Computed values

Crystal, Symmetry, System, Theory, Result, lab value
TaRu₅Si₄, P4/mmm, biaxially strained by +0.75% in the (110) plane, PBEsol+DMFT, electronic heat capacity coefficient γ 8.25 mJ/(mol K²), -
VSbO₄, P2₁/c, -, r2SCAN, vibrational entropy (50 K) 3.0 J/(mol K); vibrational entropy (100 K) 16.2 J/(mol K); vibrational entropy (200 K) 55.2 J/(mol K); vibrational entropy (298 K) 93.0 J/(mol K); vibrational entropy (600 K) 180.6 J/(mol K); vibrational entropy (1000 K) 252.6 J/(mol K), -
Ca₂Ir₁₂Si₇, P6̄, -, r2SCAN, energy above hull 0.0 meV/atom; cohesive energy 6.61 eV/atom; states at Fermi level 0.28 per eV per atom; unenhanced Sommerfeld coefficient 13.9 mJ/(mol K²); density 13.71 g/cm³; formation energy with spin-orbit coupling -0.765 eV/atom, -
ScMgAuAl, F4̄3m, -, r2SCAN, energy above hull 118 meV/atom; cohesive energy 3.71 eV/atom; states at Fermi level 0.31 per eV per atom; unenhanced Sommerfeld coefficient 2.96 mJ/(mol K²); density 6.58 g/cm³; formation energy with spin-orbit coupling -0.538 eV/atom, -
VRuIrGa(110) slab, F4̄3m, film thickness 6.4 Å, PBEsol+DMFT, electronic heat capacity coefficient γ 4.252 mJ/(mol K²), -
ScWN₃, P2₁/m, -, r2SCAN, vibrational entropy (50 K) 5.0 J/(mol K); vibrational entropy (100 K) 20.0 J/(mol K); vibrational entropy (200 K) 55.5 J/(mol K); vibrational entropy (298 K) 87.5 J/(mol K); vibrational entropy (600 K) 159.0 J/(mol K); vibrational entropy (1000 K) 218.5 J/(mol K), -
MoCo₃, R3̄m, -, PBEsol+DMFT, electronic heat capacity coefficient γ 18.500 mJ/(mol K²), -
Fe₃CoPd₄, C2/m, -, r2SCAN, energy above hull 78 meV/atom; cohesive energy 4.49 eV/atom; states at Fermi level 0.43 per eV per atom; unenhanced Sommerfeld coefficient 8.08 mJ/(mol K²); density 9.98 g/cm³, -
La₆As₃P₂Te, C2/m, -, r2SCAN+rVV10, energy above hull 12 meV/atom; cohesive energy 5.53 eV/atom; states at Fermi level 0.21 per eV per atom; unenhanced Sommerfeld coefficient 5.8 mJ/(mol K²); density 5.85 g/cm³; formation energy with spin-orbit coupling -1.856 eV/atom, -
Na3Li2Cu3Ti4O12, P-62m, -, "a learned potential, harmonic, at constant volume, without any electrons' part, on a structure that the potential relaxed and DFT didn't", harmonic heat capacity at 298 K by a learned potential 461 J/(mol K), -
TiTe₂, R3̄m, -, PBEsol+DMFT, electronic heat capacity coefficient γ 4.026 mJ/(mol K²), -
MoSn₂SSe₅, P3m1, -, PBEsol+DMFT, electronic heat capacity coefficient γ 9.189 mJ/(mol K²), -
Ba₃Zn₄Sn₄, Immm, -, r2SCAN, energy above hull 12 meV/atom; cohesive energy 2.83 eV/atom; states at Fermi level 0.25 per eV per atom; unenhanced Sommerfeld coefficient 6.4 mJ/(mol K²); density 6.01 g/cm³; formation energy with spin-orbit coupling -0.553 eV/atom, -
La3Ru4Ge4, I-43m, -, r2SCAN, energy above hull 47 meV/atom; cohesive energy 5.47 eV/atom; states at Fermi level 0.84 per eV per atom; unenhanced Sommerfeld coefficient 21.7 mJ/(mol K²); density 8.20 g/cm³, -
RuCoCu, P-3m1, "(10-10) surface, 4.5 Å film", PBEsol+DMFT, electronic heat capacity coefficient γ 24.831 mJ/(mol K²), -
Mg₅Ir₃, Cmmm, -, r2SCAN, energy above hull 70 meV/atom; cohesive energy 4.05 eV/atom; states at Fermi level 0.25 per eV per atom; unenhanced Sommerfeld coefficient 4.80 mJ/(mol K²); density 9.28 g/cm³; formation energy with spin-orbit coupling -0.281 eV/atom, -
Ti5TaN6, C2/m, -, r2SCAN, energy above hull 39 meV/atom; cohesive energy 6.82 eV/atom; states at Fermi level 0.43 per eV per atom; unenhanced Sommerfeld coefficient 12.1 mJ/(mol K²); density 7.20 g/cm³; formation energy with spin-orbit coupling -1.805 eV/atom, -
Ca₃CoC₄, C2/m, -, r2SCAN, energy above hull 84 meV/atom; cohesive energy 5.33 eV/atom; states at Fermi level 0.17 per eV per atom; unenhanced Sommerfeld coefficient 3.12 mJ/(mol K²); density 3.08 g/cm³, -
Mg₁₂Zn₆Ga, R3̄, -, r2SCAN, energy above hull 85 meV/atom; cohesive energy 1.71 eV/atom; states at Fermi level 0.34 per eV per atom; unenhanced Sommerfeld coefficient 15.2 mJ/(mol K²); density 3.51 g/cm³, -
Zr2Ti3Ga4, P21/c, -, r2SCAN, energy above hull 0.0 meV/atom; cohesive energy 4.71 eV/atom; states at Fermi level 0.58 per eV per atom; unenhanced Sommerfeld coefficient 12.33 mJ/(mol K²); density 6.34 g/cm³, -
YFe₂Si₂, I4/mmm, -, PBEsol+DMFT, electronic heat capacity coefficient γ 14.480 mJ/(mol K²), -
B20 CrSi, -, -, PET-OMAD-S (machine-learned potential), lowest optical phonon at the zone centre (negative if imaginary) 177.2 cm⁻¹; mean linear thermal expansion coefficient at 300 K 8.703 10⁻⁶/K; mean Grüneisen parameter at 300 K 1.800; heat capacity at constant pressure at 300 K 42.94 J/(mol K); entropy at 298.15 K 42.82 J/(mol K), "linear thermal expansion coefficient 11.3 10⁻⁶/K (293 to 1043 K), heat capacity 45.2 J/(mol K) (B20, 298 K), standard entropy 44.8 J/(mol K) (B20, 298 K)"
HNiO₂, Pmn2₁, -, PBEsol+DMFT, electronic heat capacity coefficient γ 12.252 mJ/(mol K²), -
Ca2Ir2Zn, C2/c, -, r2SCAN, energy above hull 68 meV/atom; cohesive energy 4.43 eV/atom; states at Fermi level 0.47 per eV per atom; unenhanced Sommerfeld coefficient 5.60 mJ/(mol K²); density 8.55 g/cm³; formation energy with spin-orbit coupling -0.441 eV/atom, -